Compound & Symmetry & Case & Theory & Remark & Result \\
\hline
TmOCl & R-3m & - & HSE06 & 4f levels left out & calculated bandgap 6.00 eV \\
Cs3Be2AsS2 & C2/m, #12 & - & HSEsol & - & formation enthalpy -0.93 eV/atom \\
CoCu2Sn2 & P3m1, #156 & at 16 GPa & HSE06 & - & mean atomic volume 14.6 Å^3/atom \\
Al2Si2O7 & C2/m, #12 & - & MACE-MPA-0+D3(BJ) (machine-learned potential) & - & lowest Γ-point phonon frequency excluding acoustic modes (imaginary reported as negative) -55.46 cm-1 \\
K6(XeO6)(O2) & P-1, #2 & - & r2SCAN & - & mean atomic volume 17.6 Å^3/atom \\
LiPt2Au9 & P-3m1, #164 & - & PBEsol & without LO-TO splitting & highest phonon wavenumber at q = 0 (without LO–TO splitting) 292 cm-1 \\
ordered Sn0.25Ge0.75O2 & Immm, #71 & p-type conduction & PBEsol on HSE06 bands & - & drift mobility at 300 K 24 cm2/V·s; weighted mobility μw at 300 K 40 cm2/V·s; diffusivity at 300 K 0.62 cm²/s; momentum scattering time (300 K) 20 fs; relative contribution of the acoustic branches to electrical resistivity (nearest 5%) 5; m*_cond(300 K) 1.4 m0 \\
Ti3Pd4Al & Pmma, #51 & - & r2SCAN & - & mean atomic volume 15.2 Å^3/atom \\
CaTaB4 & P6/mmm, #191 & - & r2SCAN & metallic, and in good metals electrons carry most of the heat & B/G ratio 1.01; longitudinal elastic wave velocity (vl) 8.09 km/s; transverse wave speed cT 5.28 km/s; Debye velocity 5.79 km/s; TD 791 K; minimum phonon thermal conductivity 2.2 W/m-K \\
K4U3PuO12 & Im-3m & - & r2SCAN+U & - & magnetic moment 0.00 μB/atom \\
CaPdPtAl2 & P4/nmm, #129 & - & r2SCAN & - & B0 105 GPa \\
Sn7Te10 & R-3m, #166 & - & r2SCAN+rVV10 & - & calculated density 6.49 g cm⁻³ \\
iron tetraboride & Immm, #71 & - & r2SCAN & - & reflectivity (450 nm) 40 %; reflectivity (550 nm) 34 %; reflectivity (633 nm) 38 %; reflectivity (650 nm) 38 % \\
YMgRh4 & F-43m & - & r2SCAN & - & Y 4d electron count per atom (filled states) 2.1; EF-referenced center of mass of the occupied Y 4d partial DOS -2.48 eV; Rh 4d electron count per atom (filled states) 8.3; EF-referenced center of mass of the occupied Rh 4d partial DOS -2.51 eV \\
CaYPd2 & P4/mmm, #123 & - & r2SCAN & - & reflectivity (450 nm) 38 %; reflectivity (550 nm) 57 %; reflectivity (633 nm) 70 %; reflectivity (650 nm) 72 % \\
ZrAu5 & C2/m, #12 & - & r2SCAN & - & ε2 at 0.5 eV excluding the intraband (Drude) term 40; ε2 at 0.75 eV excluding the intraband (Drude) term 35; ε2 at 1 eV excluding the intraband (Drude) term 29; ε2 at 1.25 eV excluding the intraband (Drude) term 24; ε2 at 1.5 eV excluding the intraband (Drude) term 17; ε2 at 2 eV excluding the intraband (Drude) term 13 \\
Tl2CdMoF6 & Fm-3m, #225 & - & HSE06 & - & calculated bandgap 0.00 eV \\
RbCuPdF5 & Imma, #74 & - & r2SCAN+U & - & Cu quadrupolar coupling constant CQ (absolute value) 158 MHz; highest NQR transition frequency for Cu 79.2 MHz \\
MnTaS4 & C2/m, #12 & - & r2SCAN+rVV10 & - & B0 38 GPa \\
Zr3Ni4Ge2Si2 & Immm, #71 & - & HSE06 & - & average DOS within approximately ±0.4 eV of the Fermi level 0.270 states/eV per atom \\
ordered Sc0.25Ga0.25Al0.5N & Cmmm, #65 & at 4 GPa & PBEsol & without LO-TO splitting & highest phonon wavenumber at q = 0 (without LO–TO splitting) 750 cm-1 \\
Sc6Zn5Si(010) & Cmmm, #65 & 14.0 Å film & HSE06 & doubtful: it includes the strain energy of another functional's geometry & surface energy σ 1.48 J m⁻² \\
CuTlSe2 & P-4m2, #115 & - & LAK & - & calculated bandgap 0.00 eV \\
Ga4AlBSb6 & P3m1 & - & PBEsol & - & B0 57 GPa \\